PBE run on MgV2H7 (space group R-3m) finished: unit cell volume (hexagonal axes) = 183.0 Å³, number of atoms in the cell = 30
HSEsol run on Mg₈AlSn₇As₁₆ (space group I4̄) finished: unit cell volume (64 atoms) = 1708 Å³
PET-OMAD-S (machine-learned potential) run on ZrRuSi (space group Pnma) finished: unit cell volume (12 atoms) = 189.5 Å³
r2SCANh run on Hf₂Sn₂SeS (space group P4mm) finished: unit cell volume (6 atoms) = 124.6 Å³
r²SCAN run on Hf₂InB (space group P6₃/mmc) finished: unit cell volume (Z = 2) = 151.8 Å³
HSE06 run on MnGe₂O₅ (space group Pnma) finished: unit cell volume = 415.0 Å³, number of formula units Z = 4
MACE-MPA-0 (machine-learned potential) run on Ti₂GeO₆ (space group C222) finished: unit cell volume (Z = 2) = 345.2 Å³
PBE run on CrV₂N₃ (space group P6̄2m) finished: unit cell volume (Z = 1) = 50.46 Å³, volume per atom = 8.410 Å³